According to DFT-PBE, TaTiGeSi₃ (C2) has a unit cell volume of 178.4 Å³, a number of atoms in the cell of 12 and a volume per atom of 14.87 Å³. At the DFT-PBE level, La₂CuS₄ (I4/mmm) shows a unit cell volume (14 atoms) of 310.1 Å³ and a volume per atom of 22.15 Å³. At the PET-OMat-S (machine-learned potential) level, body-centered cubic W shows a unit cell volume (2 atoms) of 32.34 Å³. At the DFT-r2SCAN level, Zr5Sn3S (P63/mcm) shows a unit cell volume (18 atoms) of 379.8 Å³ and a volume per atom of 21.10 Å³. According to r2SCANh, cubic CsPbCl₃ (Pm-3m) has a unit cell volume of 182.6 Å³, a number of formula units Z of 1 and a volume per atom of 36.52 Å³. At the r2SCAN+D3(BJ)-ATM level, Cs₂Sb (Pnma) shows a unit cell volume (24 atoms) of 1155 Å³. According to PET-MAD-S 1.6 (machine-learned potential), Ba₂SnF₈ (C2/m) has a unit cell volume of 404.8 Å³ and a number of formula units Z of 2. At the PET-OMat-S (machine-learned potential) level, CoAu₃Ni₃ (Imm2) shows a unit cell volume (14 atoms) of 195.4 Å³. According to SCAN, C15 ScAl2 (Fd-3m) has a unit cell volume of 432.6 Å³ and a number of atoms in the cell of 24. At the DFT-HSE06 level, Sr₂CrVO₆ (Fm-3m) shows a unit cell volume (40 atoms) of 448.8 Å³. According to DFT-r2SCAN, BeOsSi (I4mm) has a unit cell volume (Z = 2) of 67.93 Å³. According to PBE0, RbKMgF₄ (I4mm) has a unit cell volume (14 atoms) of 221.6 Å³. According to r2SCAN+rVV10, NpPd₂Sb (Cmcm) has a unit cell volume (Z = 8) of 657.0 Å³ and a volume per atom of 20.53 Å³. According to DFT-PBEsol, Ru₅Co₄Ni (P4/mmm) has a unit cell volume of 119.8 Å³ and a number of formula units Z of 1. According to DFT-r2SCAN, CsNa₃Th₂F₁₂ (P-1) has a unit cell volume of 592.6 Å³ and a number of formula units Z of 2. At the DFT-r2SCAN level, Hf5MnCo6 (Immm) shows a unit cell volume (Z = 2) of 366.7 Å³ and a volume per atom of 15.28 Å³.